Calculated properties

DFT-r2SCAN gives Cu₃Be (No. 225) a magnetic moment of 0.00 μB per atom. HSE06 with spin–orbit coupling predicts that holes in ZnIn3AsTe4 (P1) has a Seebeck coefficient at 600 K (doping 1e+18 per cm³) of 549 μV/K, a Seebeck coefficient at 600 K (doping 1e+19 per cm³) of 353 μV/K, a Seebeck coefficient at 600 K (doping 1e+20 per cm³) of 172 μV/K and a Seebeck coefficient at 600 K (doping 1e+21 per cm³) of 55 μV/K. r2SCAN+U gives Dy₃FeO₆ (No. 36) a mean Bader charge (Dy) of 2.19 e, a mean Bader charge (Fe) of 1.74 e and a mean Bader charge (O) of -1.38 e. DFT-r2SCAN predicts that Ca₂LuReO₆ (No. 14) has a volume of 12.6 Å³ per atom.